DFT results

CdSn(As1−xPx)2 (x = 0.75) (space group I-42d), random mixed crystal / r2SCAN+rVV10 / E_mix 2.5 meV per atom / interaction parameter Ω 0.026 eV per shared site / mass density 5.06 g/cc / volume in excess of the Vegard's law prediction -0.1 %
LaxMg1−xCoGe (x = 0.5) (space group P4/nmm), random mixed crystal / r2SCAN meta-GGA / E_mix 38.9 meV per atom / interaction parameter Ω 0.467 eV per shared site / spin magnetisation per atom 0.00 μB/atom / mass density 6.41 g/cc / volume in excess of the Vegard's law prediction 2.3 %
Mo0.625W0.375O3 (space group P21/c), random alloy / r2SCAN meta-GGA / E_mix 3.5 meV per atom / interaction parameter Ω 0.060 eV per shared site / mass density 5.49 g/cc / volume in excess of the Vegard's law prediction -0.2 %
Zn0.756Sn0.244S (space group F-43m), random alloy / r2SCAN meta-GGA (remark: The cell didn't keep the structure that is given, since its atoms moved up to 1.7 Å from their sites, so its values are those of a distorted form) / E_mix 23.1 meV per atom / interaction parameter Ω 0.250 eV per shared site / mass density 4.26 g/cc / volume in excess of the Vegard's law prediction -4.6 %